Calculated properties

crystal & space group & method & result \\
\hline
Cs2Li2VTe4 & C222 & r2SCAN+rVV10 & cesium 5p occupation number per atom 6.0; E_F-referenced center of mass of the occupied Cs 5p partial DOS -9.01 eV; vanadium 3d occupation number per atom 3.8; E_F-referenced center of mass of the occupied V 3d partial DOS -2.04 eV; tellurium 5s occupation number per atom 1.8; E_F-referenced center of mass of the occupied Te 5s partial DOS -10.74 eV \\
EuPdAl4Si2 & P4/mmm & r²SCAN & aluminum 3p occupation number per atom 2.0; E_F-referenced center of mass of the occupied Al 3p partial DOS -4.28 eV; silicon 3p occupation number per atom 3.0; E_F-referenced center of mass of the occupied Si 3p partial DOS -4.14 eV \\
KPt3AlO8 & Cm & r²SCAN & oxygen 2p occupation number per atom 4.9; VBM-referenced center of mass of the occupied O 2p partial DOS -4.14 eV \\
C8H4N2O2 & P21/c & r2SCAN+rVV10 & carbon 2p occupation number per atom 2.5; VBM-referenced center of mass of the occupied C 2p partial DOS -5.50 eV; hydrogen 1s occupation number per atom 0.6; VBM-referenced center of mass of the occupied H 1s partial DOS -6.69 eV; oxygen 2p occupation number per atom 4.0; VBM-referenced center of mass of the occupied O 2p partial DOS -5.82 eV \\
Sc2Ir6P & Fm-3m & r²SCAN & scandium 3d occupation number per atom 1.8; E_F-referenced center of mass of the occupied Sc 3d partial DOS -2.84 eV; iridium 5d occupation number per atom 8.0; E_F-referenced center of mass of the occupied Ir 5d partial DOS -3.37 eV; phosphorus 3p occupation number per atom 3.4; E_F-referenced center of mass of the occupied P 3p partial DOS -6.97 eV \\
Mg13Co & C2/m & r²SCAN & cobalt 3d occupation number per atom 8.2; E_F-referenced center of mass of the occupied Co 3d partial DOS -1.54 eV \\
SrZr(PO4)2 & P-3m1 & r²SCAN & zirconium 4d occupation number per atom 1.7; VBM-referenced center of mass of the occupied Zr 4d partial DOS -4.40 eV; phosphorus 3p occupation number per atom 1.0; VBM-referenced center of mass of the occupied P 3p partial DOS -4.97 eV; oxygen 2p occupation number per atom 5.0; VBM-referenced center of mass of the occupied O 2p partial DOS -2.71 eV \\
Ti4GeSiN2 & P-6m2 & r²SCAN & titanium 3d occupation number per atom 2.8; E_F-referenced center of mass of the occupied Ti 3d partial DOS -2.96 eV; germanium 4s occupation number per atom 1.4; E_F-referenced center of mass of the occupied Ge 4s partial DOS -9.18 eV; germanium 4p occupation number per atom 2.9; E_F-referenced center of mass of the occupied Ge 4p partial DOS -3.79 eV \\
Ba2Pt2Ga & C2/c & r²SCAN & gallium 4p occupation number per atom 2.6; E_F-referenced center of mass of the occupied Ga 4p partial DOS -2.50 eV \\
TaVGe & Pnma & r²SCAN & tantalum 5d occupation number per atom 4.1; E_F-referenced center of mass of the occupied Ta 5d partial DOS -2.75 eV; vanadium 3d occupation number per atom 4.0; E_F-referenced center of mass of the occupied V 3d partial DOS -1.91 eV; germanium 4s occupation number per atom 1.3; E_F-referenced center of mass of the occupied Ge 4s partial DOS -10.13 eV \\
La8Ni2Ru & C2/m & r²SCAN & lanthanum 5d occupation number per atom 2.2; E_F-referenced center of mass of the occupied La 5d partial DOS -1.35 eV; lanthanum 4f occupation number per atom 0.1; E_F-referenced center of mass of the occupied La 4f partial DOS -1.39 eV; nickel 3d occupation number per atom 8.8; E_F-referenced center of mass of the occupied Ni 3d partial DOS -2.01 eV \\
Cr2BeB2 & P4/mbm & r²SCAN & chromium 3d occupation number per atom 5.1; E_F-referenced center of mass of the occupied Cr 3d partial DOS -2.72 eV; boron 2p occupation number per atom 2.5; E_F-referenced center of mass of the occupied B 2p partial DOS -4.83 eV \\